Simulation summary

* triclinic TaTe₄I (No. 2): r²SCAN+rVV10 total magnetic moment 0.00 μB/formula unit
* full-Heusler ZrCo₂Ga: DFT-PBEsol (remark: other calculations of this phase find no net moment) total magnetic moment 0.98 μB/formula unit
* tetragonal ZnGa₂GeN₄ (No. 121): r²SCAN+rVV10 total magnetic moment 0.00 μB/formula unit
* cubic HgF₂: DFT (r2SCAN) total magnetic moment 0.00 μB/formula unit
* tetragonal ErRu₂Si₂ (No. 139): hybrid DFT (HSE06) (remark: other calculations of this phase find no net moment) total magnetic moment 3.07 μB/formula unit
* rhombohedral Lu₆IrO₁₂ (No. 148): DFT (r2SCAN) total magnetic moment 0.00 μB/formula unit
* cubic HfRhCo₄ (No. 216): DFT-PBEsol total magnetic moment 6.17 μB/formula unit
* tetragonal Fe₂Co₉Cu (No. 123): mTASK (remark: another spin order may be lower) total magnetic moment 22.72 μB/formula unit
* orthorhombic LiSr₂InGe₂ (No. 62): r²SCAN+rVV10 total magnetic moment 0.00 μB/formula unit
* orthorhombic CaY₂BeO₅ (No. 33): DFT (r2SCAN) total magnetic moment 0.00 μB/formula unit
* rhombohedral CrNbI₆ (No. 146): DFT (r2SCAN) total magnetic moment 5.00 μB/formula unit
* rhombohedral Pd₂GaAl (No. 148): DFT (r2SCAN) total magnetic moment 0.00 μB/formula unit
* orthorhombic BaSr₂Fe₂N₄ (No. 71): DFT (r2SCAN) total magnetic moment 0.00 μB/formula unit
* orthorhombic GdTlVO₄ (No. 62): PBE+U (remark: another spin order may be lower) total magnetic moment 8.00 μB/formula unit
* BaHf(BO3)2 (P21/m): DFT-PBE total magnetic moment 0.00 μB/formula unit
* rhombohedral ZnMnO₃ (No. 148): DFT (r2SCAN) (remark: the magnetic order is undecided) total magnetic moment 3.0 μB/formula unit